Fr2K2OI2 (space group I4/mmm, No. 139) was studied in PET-MAD-S 1.6 (machine-learned potential), where its elastic tensor component C11 equals 16.77 GPa, its elastic tensor component C12 equals 12.81 GPa, its elastic tensor component C13 equals 3.62 GPa, its elastic tensor component C33 equals 9.57 GPa and its elastic tensor component C44 equals -6.90 GPa.
Zr3NbMg2C2 (space group P3m1, No. 156) was studied in MACE-MPA-0 (machine-learned potential), where its elastic tensor component C11 equals 111.2 GPa, its elastic tensor component C12 equals 120.9 GPa, its elastic tensor component C13 equals 33.80 GPa, its elastic tensor component C33 equals 101.2 GPa and its elastic tensor component C44 equals 21.65 GPa.
Au7Cu2 (space group P-62m, No. 189) was studied in EAM (force field), where its elastic tensor component C11 equals 267.0 GPa, its elastic tensor component C12 equals 187.0 GPa, its elastic tensor component C13 equals 148.7 GPa, its elastic tensor component C33 equals 239.6 GPa and its elastic tensor component C44 equals -12.54 GPa.
Within HSE, spinel FeV2O4 (remark: in the listed cell's axes, as a mean over any domains of the calculated I4_1/amd structure) is found to have an elastic tensor component C11 of 240 GPa, an elastic tensor component C12 of 160 GPa, an elastic tensor component C13 of 160 GPa, an elastic tensor component C33 of 240 GPa, an elastic tensor component C44 of 85.8 GPa and an elastic tensor component C66 of 85.8 GPa.
Cs2SrS2O8 (space group R-3m) was studied in MACE-MPA-0 (machine-learned potential), where its elastic tensor component C11 equals 37.99 GPa, its elastic tensor component C12 equals 44.52 GPa, its elastic tensor component C13 equals 17.30 GPa, its elastic tensor component C33 equals 40.69 GPa and its elastic tensor component C44 equals 12.71 GPa.
Within rev-vdW-DF2, manganese(III) chloride (space group R-3, No. 148) (remark: doubtful: the cell is unstable against strain in DFT) is found to have an elastic tensor component C11 of -382.3 GPa, an elastic tensor component C12 of 447.6 GPa, an elastic tensor component C13 of 4.97 GPa, an elastic tensor component C33 of 28.73 GPa and an elastic tensor component C44 of -60.19 GPa.
Within HSE12s, CaNiO3 (space group Pm-3m, No. 221) is found to have an elastic tensor component C11 of 119.7 GPa, an elastic tensor component C12 of 146.1 GPa and an elastic tensor component C44 of 12.07 GPa.
InAlSn2 (space group P4/mmm) was studied in PET-MAD-S 1.6 (machine-learned potential), where its elastic tensor component C11 equals 55.59 GPa, its elastic tensor component C12 equals 44.33 GPa, its elastic tensor component C13 equals 41.84 GPa, its elastic tensor component C33 equals 49.94 GPa and its elastic tensor component C44 equals 11.35 GPa.
inverse spinel nickel ferrite (space group Imma, No. 74) was studied in revPBE (remark: in the model cell's axes, which needn't be the real crystal's), where its elastic tensor component C11 equals 252 GPa, its elastic tensor component C12 equals 106 GPa, its elastic tensor component C13 equals 123 GPa, its elastic tensor component C33 equals 228 GPa, its elastic tensor component C44 equals 65.5 GPa and its elastic tensor component C66 equals 49.8 GPa.
CuAg6Sb2 (space group P-62m, No. 189) was studied in PET-OMat-S (machine-learned potential), where its elastic tensor component C11 equals 74.09 GPa, its elastic tensor component C12 equals 72.95 GPa, its elastic tensor component C13 equals 64.14 GPa, its elastic tensor component C33 equals 71.51 GPa and its elastic tensor component C44 equals -11.22 GPa.
Ca3Ta2O8 (space group R-3m) was studied in GGA-PBEsol (remark: doubtful: the cell is unstable against strain in DFT), where its elastic tensor component C11 equals 111.3 GPa, its elastic tensor component C12 equals 64.22 GPa, its elastic tensor component C13 equals 83.79 GPa, its elastic tensor component C33 equals 257.3 GPa and its elastic tensor component C44 equals -96.54 GPa.
Mn2FeIn (space group F-43m) was studied in PET-OMat-S (machine-learned potential) (remark: not the ground state), where its elastic tensor component C11 equals 89.08 GPa, its elastic tensor component C12 equals 89.87 GPa and its elastic tensor component C44 equals 69.74 GPa.
palladium sulfide (space group P63/mmc, No. 194) was studied in MACE-MPA-0 (machine-learned potential), where its elastic tensor component C11 equals 72.78 GPa, its elastic tensor component C12 equals 124.5 GPa, its elastic tensor component C13 equals 103.1 GPa, its elastic tensor component C33 equals 170.7 GPa and its elastic tensor component C44 equals -1.45 GPa.
Within PET-OMat-S (machine-learned potential), rubidium hexachloroplumbate (space group P-3m1, No. 164) is found to have an elastic tensor component C11 of 20.79 GPa, an elastic tensor component C12 of 7.20 GPa, an elastic tensor component C13 of 1.04 GPa, an elastic tensor component C33 of 6.11 GPa and an elastic tensor component C44 of -0.84 GPa.
Within MACE-MPA-0 (machine-learned potential), Ti2PdAg (space group Fm-3m) (remark: doubtful: the cell is unstable against strain in DFT) is found to have an elastic tensor component C11 of 113.4 GPa, an elastic tensor component C12 of 120.6 GPa and an elastic tensor component C44 of 51.36 GPa.